Computed values

With r2SCAN+SOC, we obtain for BiSbTe<sub>2</sub>S (#160) (remark: The undoped crystal's own electrons and holes change the coefficient by 10 μV/K or more up to 10¹⁸ per cm³ at 300 K, up to 10¹⁹ at 600 K and up to 10²⁰ at 900 K, and the second set's often at heavier doping and lower temperature too. Those values hang on the gap, and on giving electrons and holes the same relaxation time. r2SCAN usually makes a gap too narrow. HSE06 gives these bands a gap of 0.05 eV) a ratio of a-axis electrical conductivity to relaxation time at 600 K without doping of 0.96 ×10¹⁸ per Ω m s, a ratio of a-axis electrical conductivity to relaxation time at 900 K without doping of 3.0 ×10¹⁸ per Ω m s, an intrinsic σ/τ along c at 600 K of 0.29 ×10¹⁸ per Ω m s and an intrinsic σ/τ along c at 900 K of 0.82 ×10¹⁸ per Ω m s. With HSE06+SOC, we obtain for TiSb<sub>2</sub> (#140) an intrinsic σ/τ at 300 K of 69 ×10¹⁸ per Ω m s, an intrinsic σ/τ at 600 K of 70 ×10¹⁸ per Ω m s and an intrinsic σ/τ at 900 K of 76 ×10¹⁸ per Ω m s. Calculations on Nb<sub>3</sub>S<sub>5</sub> (#1) with HSE06+SOC yield an intrinsic σ/τ along the most conductive axis at 300 K of 4.5 ×10¹⁸ per Ω m s, an intrinsic σ/τ along the most conductive axis at 600 K of 9.1 ×10¹⁸ per Ω m s, an intrinsic σ/τ along the most conductive axis at 900 K of 15 ×10¹⁸ per Ω m s, an undoped σ/τ along the second-best conducting axis at 300 K of 3.3 ×10¹⁸ per Ω m s, an undoped σ/τ along the second-best conducting axis at 600 K of 6.5 ×10¹⁸ per Ω m s and an undoped σ/τ along the second-best conducting axis at 900 K of 9.8 ×10¹⁸ per Ω m s. With HSE06+SOC, we obtain for InAsS (#11) an intrinsic σ/τ along the most conductive axis at 300 K of 19 ×10¹⁸ per Ω m s, an intrinsic σ/τ along the most conductive axis at 900 K of 36 ×10¹⁸ per Ω m s, an undoped σ/τ along the second-best conducting axis at 300 K of 8.9 ×10¹⁸ per Ω m s, an undoped σ/τ along the second-best conducting axis at 600 K of 13 ×10¹⁸ per Ω m s and an undoped σ/τ along the second-best conducting axis at 900 K of 19 ×10¹⁸ per Ω m s. With r2SCAN+SOC, we obtain for La<sub>5</sub>B<sub>4</sub>N<sub>9</sub> (#57) a ratio of a-axis electrical conductivity to relaxation time at 900 K without doping of 0.00024 ×10¹⁸ per Ω m s, an intrinsic b-axis conductivity per unit relaxation time (σ<sub>b</sub>/τ) at T = 900 K of 0.00040 ×10¹⁸ per Ω m s and an intrinsic σ/τ along c at 900 K of 0.00069 ×10¹⁸ per Ω m s. With r2SCAN+SOC, we obtain for Ba4PdO6 (R-3c) an intrinsic σ/τ at 900 K of 0.00036 ×10¹⁸ per Ω m s. Calculations on NiPd<sub>3</sub>S<sub>4</sub> (#84) with r2SCAN+SOC (remark: The undoped crystal's own electrons and holes change the coefficient by 10 μV/K or more up to 10¹⁸ per cm³ at 300 K, up to 10²⁰ at 600 K and up to 10²¹ at 900 K, and the second set's often at heavier doping and lower temperature too. Those values, of which some even have their sign reversed, hang on the gap, and on giving electrons and holes the same relaxation time. r2SCAN usually makes a gap too narrow. HSE06 gives these bands a gap of 1.06 eV) yield an intrinsic σ/τ at 300 K of 0.013 ×10¹⁸ per Ω m s, an intrinsic σ/τ at 600 K of 0.62 ×10¹⁸ per Ω m s and an intrinsic σ/τ at 900 K of 2.8 ×10¹⁸ per Ω m s. With r2SCAN+SOC, we obtain for Na<sub>3</sub>As (#194) (remark: The undoped crystal's own electrons and holes change the coefficient by 10 μV/K or more up to 10¹⁸ per cm³ at 600 K and up to 10¹⁹ at 900 K, and the second set's often at heavier doping and lower temperature too. Those values, of which some even have their sign reversed, hang on the gap, and on giving electrons and holes the same relaxation time. r2SCAN usually makes a gap too narrow. HSE06 gives these bands a gap of 0.66 eV) a ratio of a-axis electrical conductivity to relaxation time at 600 K without doping of 0.016 ×10¹⁸ per Ω m s, a ratio of a-axis electrical conductivity to relaxation time at 900 K without doping of 0.21 ×10¹⁸ per Ω m s, an intrinsic σ/τ along c at 600 K of 0.015 ×10¹⁸ per Ω m s and an intrinsic σ/τ along c at 900 K of 0.21 ×10¹⁸ per Ω m s. With HSE06+SOC, we obtain for MgSb<sub>4</sub>Te<sub>7</sub> (#164) a ratio of a-axis electrical conductivity to relaxation time at 300 K without doping of 0.075 ×10¹⁸ per Ω m s, a ratio of a-axis electrical conductivity to relaxation time at 600 K without doping of 0.61 ×10¹⁸ per Ω m s and a ratio of a-axis electrical conductivity to relaxation time at 900 K without doping of 1.5 ×10¹⁸ per Ω m s. Calculations on BaU2O7 (I41/amd) with r2SCAN+SOC (remark: The holes are so heavy that they may hop rather than move in bands, which the calculation assumes) yield an intrinsic σ/τ at 900 K of 3.8e-05 ×10¹⁸ per Ω m s. Calculations on Sr<sub>6</sub>Te<sub>3</sub>SeS<sub>2</sub> (#12) with r2SCAN+SOC yield an intrinsic σ/τ at 900 K of 7.1e-05 ×10¹⁸ per Ω m s. With HSE06+SOC, we obtain for Sr2Sb2O2Te3 (C2/m) an intrinsic σ/τ along the most conductive axis at 600 K of 0.084 ×10¹⁸ per Ω m s, an intrinsic σ/τ along the most conductive axis at 900 K of 0.87 ×10¹⁸ per Ω m s and an undoped σ/τ along the second-best conducting axis at 900 K of 0.55 ×10¹⁸ per Ω m s. Calculations on Cu<sub>2</sub>MgSnTe<sub>4</sub> (#82) with HSE06+SOC yield a ratio of a-axis electrical conductivity to relaxation time at 300 K without doping of 4.9e-05 ×10¹⁸ per Ω m s, a ratio of a-axis electrical conductivity to relaxation time at 600 K without doping of 0.027 ×10¹⁸ per Ω m s, a ratio of a-axis electrical conductivity to relaxation time at 900 K without doping of 0.29 ×10¹⁸ per Ω m s, an intrinsic σ/τ along c at 300 K of 3.9e-05 ×10¹⁸ per Ω m s, an intrinsic σ/τ along c at 600 K of 0.020 ×10¹⁸ per Ω m s and an intrinsic σ/τ along c at 900 K of 0.21 ×10¹⁸ per Ω m s. With r2SCAN+SOC, we obtain for Bi<sub>3</sub>SbTe<sub>6</sub> (#166) (remark: The undoped crystal's own electrons and holes change the coefficient by 10 μV/K or more up to 10¹⁹ per cm³ at 300 K, up to 10²⁰ at 600 K and up to 10²⁰ at 900 K, and the second set's often at heavier doping and lower temperature too. Those values hang on the gap, and on giving electrons and holes the same relaxation time. r2SCAN usually makes a gap too narrow. HSE06 gives these bands a gap of 0.12 eV) an intrinsic σ/τ at 300 K of 0.55 ×10¹⁸ per Ω m s, an intrinsic σ/τ at 600 K of 3.5 ×10¹⁸ per Ω m s and an intrinsic σ/τ at 900 K of 7.5 ×10¹⁸ per Ω m s. Calculations on HfTi<sub>2</sub>Ni<sub>2</sub>Pd<sub>2</sub>As<sub>4</sub> (#6) with r2SCAN+SOC (remark: The undoped crystal's own electrons and holes change the coefficient by 10 μV/K or more up to 10²⁰ per cm³ at 300 K, up to 10²¹ at 600 K and up to 10²¹ at 900 K, and the second set's often at heavier doping and lower temperature too. Those values, of which some even have their sign reversed, hang on the overlap, and on giving electrons and holes the same relaxation time. r2SCAN can close a real gap. HSE06 gives these bands no gap) yield an intrinsic σ/τ along the most conductive axis at 300 K of 19 ×10¹⁸ per Ω m s, an intrinsic σ/τ along the most conductive axis at 600 K of 27 ×10¹⁸ per Ω m s, an intrinsic σ/τ along the most conductive axis at 900 K of 35 ×10¹⁸ per Ω m s, an undoped σ/τ along the second-best conducting axis at 300 K of 9.1 ×10¹⁸ per Ω m s, an undoped σ/τ along the second-best conducting axis at 600 K of 15 ×10¹⁸ per Ω m s and an undoped σ/τ along the second-best conducting axis at 900 K of 19 ×10¹⁸ per Ω m s. With HSE06+SOC, we obtain for Sr<sub>3</sub>Ge<sub>2</sub>N<sub>2</sub> (#11) an intrinsic σ/τ along the most conductive axis at 300 K of 360 ×10¹⁸ per Ω m s, an intrinsic σ/τ along the most conductive axis at 600 K of 360 ×10¹⁸ per Ω m s, an intrinsic σ/τ along the most conductive axis at 900 K of 360 ×10¹⁸ per Ω m s, an undoped σ/τ along the second-best conducting axis at 300 K of 8.9 ×10¹⁸ per Ω m s, an undoped σ/τ along the second-best conducting axis at 600 K of 8.9 ×10¹⁸ per Ω m s and an undoped σ/τ along the second-best conducting axis at 900 K of 8.8 ×10¹⁸ per Ω m s. Calculations on ordered GeTe<sub>0.8</sub>Se<sub>0.2</sub> (#12) with r2SCAN+SOC (remark: The undoped crystal's own electrons and holes change the coefficient by 10 μV/K or more up to 10¹⁸ per cm³ at 300 K, up to 10¹⁹ at 600 K and up to 10²⁰ at 900 K, and the second set's often at heavier doping and lower temperature too. Those values hang on the gap, and on giving electrons and holes the same relaxation time. r2SCAN usually makes a gap too narrow. HSE06 gives these bands a gap of 0.28 eV) yield an intrinsic σ/τ along the most conductive axis at 300 K of 0.93 ×10¹⁸ per Ω m s, an intrinsic σ/τ along the most conductive axis at 600 K of 5.5 ×10¹⁸ per Ω m s, an intrinsic σ/τ along the most conductive axis at 900 K of 15 ×10¹⁸ per Ω m s, an undoped σ/τ along the second-best conducting axis at 300 K of 0.68 ×10¹⁸ per Ω m s, an undoped σ/τ along the second-best conducting axis at 600 K of 3.8 ×10¹⁸ per Ω m s and an undoped σ/τ along the second-best conducting axis at 900 K of 11 ×10¹⁸ per Ω m s. With r2SCAN+SOC, we obtain for Bi<sub>2</sub>O<sub>2</sub>(SO<sub>3</sub>) (#1) an intrinsic σ/τ at 900 K of 3.7e-05 ×10¹⁸ per Ω m s. Calculations on β-LiAl (Fd-3m) with r2SCAN+SOC (remark: The undoped crystal's own electrons and holes change the coefficient by 10 μV/K or more up to 10²⁰ per cm³ at 300 K, up to 10²¹ at 600 K and up to 10²¹ at 900 K, and the second set's often at heavier doping and lower temperature too. Those values, of which some even have their sign reversed, hang on the overlap, and on giving electrons and holes the same relaxation time. r2SCAN can close a real gap. HSE06 gives these bands no gap) yield an intrinsic σ/τ at 300 K of 140 ×10¹⁸ per Ω m s, an intrinsic σ/τ at 600 K of 140 ×10¹⁸ per Ω m s and an intrinsic σ/τ at 900 K of 160 ×10¹⁸ per Ω m s. With r2SCAN+SOC, we obtain for BiRuSe (P21/c) (remark: The undoped crystal's own electrons and holes change the coefficient by 10 μV/K or more up to 10¹⁹ per cm³ at 600 K and up to 10²⁰ at 900 K, and the second set's often at heavier doping and lower temperature too. Those values, of which some even have their sign reversed, hang on the gap, and on giving electrons and holes the same relaxation time. r2SCAN usually makes a gap too narrow. HSE06 gives these bands a gap of 0.80 eV) an intrinsic σ/τ at 300 K of 0.00060 ×10¹⁸ per Ω m s, an intrinsic σ/τ at 600 K of 0.14 ×10¹⁸ per Ω m s and an intrinsic σ/τ at 900 K of 1.1 ×10¹⁸ per Ω m s. With r2SCAN+SOC, we obtain for Ca<sub>4</sub>Ni<sub>3</sub>C<sub>5</sub> (#12) (remark: The undoped crystal's own electrons and holes change the coefficient by 10 μV/K or more up to 10²¹ per cm³ at 300 K, up to 10²¹ at 600 K and up to 10²¹ at 900 K, and the second set's often at heavier doping and lower temperature too. Those values, of which some even have their sign reversed, hang on the overlap, and on giving electrons and holes the same relaxation time. r2SCAN can close a real gap. HSE06 gives these bands no gap) an intrinsic σ/τ along the most conductive axis at 300 K of 94 ×10¹⁸ per Ω m s, an intrinsic σ/τ along the most conductive axis at 600 K of 93 ×10¹⁸ per Ω m s, an intrinsic σ/τ along the most conductive axis at 900 K of 93 ×10¹⁸ per Ω m s, an undoped σ/τ along the second-best conducting axis at 300 K of 50 ×10¹⁸ per Ω m s, an undoped σ/τ along the second-best conducting axis at 600 K of 51 ×10¹⁸ per Ω m s and an undoped σ/τ along the second-best conducting axis at 900 K of 53 ×10¹⁸ per Ω m s. With HSE06+SOC, we obtain for Cu<sub>2</sub>MoSe<sub>4</sub> (#121) an intrinsic σ/τ at 900 K of 0.00099 ×10¹⁸ per Ω m s. Calculations on Ba4As2S (I-42d) with r2SCAN+SOC yield an intrinsic σ/τ at 900 K of 0.0015 ×10¹⁸ per Ω m s. Calculations on YAg2SbS4 (P2/m) with HSE06+SOC yield an intrinsic σ/τ along the most conductive axis at 600 K of 0.0030 ×10¹⁸ per Ω m s, an intrinsic σ/τ along the most conductive axis at 900 K of 0.076 ×10¹⁸ per Ω m s, an undoped σ/τ along the second-best conducting axis at 600 K of 0.0021 ×10¹⁸ per Ω m s, an undoped σ/τ along the second-best conducting axis at 900 K of 0.069 ×10¹⁸ per Ω m s, a smallest principal value of intrinsic σ/τ at 600 K of 0.0010 ×10¹⁸ per Ω m s and a smallest principal value of intrinsic σ/τ at 900 K of 0.032 ×10¹⁸ per Ω m s.